Computed values

LaAlF<sub>6</sub> (Fm-3m, No. 225) was studied in r²SCAN+D3(BJ), where its low-frequency dielectric constant equals 5.7.
Te<sub>2</sub>Se (P6<sub>3</sub>mc, No. 186) (uniaxial [0001] strain of -1.5%) was studied in TASK, where its computed E<sub>g</sub> equals 0.92 eV.
a monoclinic Al<sub>2</sub>O<sub>3</sub>(100)/cubic SiGe(110) stack, lattice match 2 was studied in r²SCAN+rVV10, where its work of separation equals 0.266 J/m^2, its shortest distance across the interface equals 3.11 Å and its interfacial dipole shift equals -0.100 eV.
Within r²SCAN, PdPt2Zn4 (I4/mmm) is found to have a heat of formation of -0.54 eV per atom.